RbBiCr4O14 [P21/c], O vacancy, site 4e at 0.13 0.22 0.87, in equilibrium with the phases into which the crystal would decompose by r²SCAN with HSE06 band edges (remark: further charges may be stable) -> formation energy with Fermi level in mid gap 0.95 eV
X2-Sc₂SiO₅ by HSE06 -> theoretical least direct gap 6.45 eV, density 3.50 g/cm³, energy above competing phases 15 meV/atom [experiment: density 3.52 g/cm³ (monoclinic C2/c, single crystal)]
tetragonal Mg₂FePt₉ [#123] by r²SCAN+SOC -> magnetic anisotropy constant -0.26 MJ/m³, magnetic anisotropy energy -0.29 meV per magnetic atom
cubic Y₃AuN [#221] by r2SCAN -> energy of formation -1.10 eV per atom
BaIrGa6 [P4/mmm] by r2SCAN -> shear modulus 37.2 GPa, Young's modulus 96.4 GPa, Poisson ratio 0.30, density 7.77 g/cm³, hydrostatic bulk modulus 78.7 GPa, universal anisotropy index 0.07
Y4RhGa3 [Pmm2] by r2SCAN -> bulk modulus 75 GPa
trigonal CaCoPtO₆ [#149] by r2SCAN -> lowest optical phonon at the zone centre (negative if imaginary) 154.0 cm⁻¹
body-centered cubic Nb by PBEsol+DMFT -> largest lasting moment of a d shell in the paramagnet 0.162 μB, largest instantaneous moment of a d shell 1.745 μB, mass enhancement of the quasiparticles 1.120
triclinic Na₂BSO₄F₃ [#2] by r²SCAN shifted to the HSE06 gap -> onset of direct absorption at 1 per μm 9.22 eV, theoretical onset above band gap 1.20 eV, onset of direct absorption at 10 per μm 10.14 eV, direct absorption at 589 nm 0.00 per μm, efficiency of an ideal solar cell 0.5 μm thick by direct absorption 0.0 %
MgTa2Sn [P4/mmm], on the lattice of MgZr2Sn by HSE12s -> density of states within about 0.2 eV of the Fermi level 0.453 states/eV per atom, mean Fermi velocity 4.619 10⁵ m/s
KHg2O2I [P6222] by r²SCAN+rVV10 (remark: without LO-TO splitting) -> top optical phonon 644 cm⁻¹
tetragonal Ca₃Pd₂Ag [#123] by r2SCAN -> lattice constant a 3.549 Å, lattice constant c 10.81 Å
monoclinic CrH₂Cl₆ [#15] by r²SCAN+U+rVV10 -> electron density of states mass 6.6 m_e, effective density of conduction states at 300 K 4.3e+20 per cm³, distance to the next conduction band of its spin 0.00 eV, distance to the conduction bottom of the other spin 2.25 eV, hole mass 5.8 m_e, hole density of states mass 3.3 m_e
rhombohedral BaPtF₆ [#166] by optPBE-vdW (remark: without LO-TO splitting) -> top optical phonon 570 cm⁻¹
orthorhombic NaHCl₂ [#58], +4.5% [010] uniaxial strain by LDA (remark: doubtful) -> hole mass (harmonic mean over directions) 1.359 m_e
zircon-type HfSiO₄, N-vacancy pair (N_O–V_O) by PBE0 (remark: the host may rearrange around N_O–v_O(+7); N_O–v_O(+7) may not be converged; N_O(+5) may not be converged; the host may rearrange around N_O(+5)) -> binding energy (positive if they attract) (N_O(+5) + v_O(+2) → N_O–v_O(+7)) -2.11 eV
Ni4Mo11N16 [P3m1], double counting: fixed, bands: r2scan, kelvin: 600 by r²SCAN+DMFT at 600 K with a fixed double counting -> magnetic ions' share of the states at the poorer edge of the gap by DMFT, taken as 0 if there is no gap or a wide band sets it 0.00 %
PbSi7 [Cmm2] by SCAN+rVV10 -> density of states within about 0.2 eV of the Fermi level 0.058 states/eV per atom
orthorhombic Sr₅Sn₂P₆ [#55] by r²SCAN+rVV10 shifted to the HSE06 gap -> theoretical onset above band gap 0.22 eV, onset of direct absorption at 10 per μm 2.22 eV, direct absorption at 589 nm 8.0 per μm, efficiency of an ideal solar cell 0.5 μm thick by direct absorption 21.0 %
trigonal Na₁₄Mn₂O₉ [#147] by r²SCAN+U -> mean spins with what they induce (Mn) 5 μB
tetragonal Th₂Se₃ [#115], (103) slab by r2SCAN -> surface energy 0.76 J/m²
rhombohedral BaSr₂(PO₄)₂ [#166] by r2SCAN -> elastic constant (C11) 150 GPa, elastic constant (C12) 61.1 GPa, elastic constant (C13) 55.1 GPa, elastic constant (C33) 174 GPa, elastic constant (C44) 44.4 GPa, elastic constant (C14) -15.0 GPa
trigonal Mg₄Nb₂O₉ [#165], Al in an interstitial position (Alᵢ) by r²SCAN, against HSE06's band edges -> defect's donor level, below the conduction-band bottom 0.99 eV, defect's acceptor level, above the valence-band top 4.51 eV, defect's deepest level, from the nearer band edge 1.39 eV
Mo4SiC2P [P-6m2] by PET-OMAD-S (machine-learned potential) -> energy of formation -0.26 eV per atom
4H-SiC, As-Cl pair (As_Si–Cl_C) by HSE06 -> transition level above valence band (0/-1) 3.11 eV, transition level below conduction band (0/-1) 0.03 eV
HfTaN [C2/m] by r2SCAN -> permittivity at 633 nm (ε1) 0.64, permittivity at 633 nm (ε2) 19
Fe6NiRh4Ga [P2/m], double counting: fixed, bands: pbesol, kelvin: 600 by PBEsol+DMFT at 600 K with a fixed double counting -> magnetic ions' share of the states at the poorer edge of the gap by DMFT, taken as 0 if there is no gap or a wide band sets it 0.00 %, mean lasting moment of the Fe atoms by DMFT 2.62 μB
monoclinic AcIrH₄ [#15] by r2SCAN -> bulk over shear modulus 3.03, longitudinal sound speed 3.30 km/s, transverse sound speed 1.58 km/s, mean sound speed 1.78 km/s, Debye temperature 230 K, minimum lattice thermal conductivity 0.68 W/(m K)
orthorhombic Ca₂NpO₅ [#63] by r2SCAN -> net moment 0.00 μB per atom
orthorhombic SrPbSb₂O₄Cl₂ [#38] by HISS+SOC -> theoretical band gap 3.94 eV
trigonal CsNaCdS₂ [#156] by r2SCAN -> density 3.861 g/cm³, mean distance to the nearest neighbour 2.787 Å, lattice constant a 4.460 Å, lattice constant c 8.300 Å, mean distance from the Na site to its 7 nearest neighbours 2.918 Å
monoclinic HfTe₅ [#8] by r²SCAN+rVV10 and r²SCAN (remark: signs depend on the cell's orientation) -> piezoelectric stress coefficient (e11) -0.26 C/m², piezoelectric stress coefficient (e12) -0.42 C/m², piezoelectric stress coefficient (e13) -0.36 C/m², piezoelectric stress coefficient (e15) -0.26 C/m², piezoelectric stress coefficient (e24) -0.45 C/m², piezoelectric stress coefficient (e26) -2.39 C/m²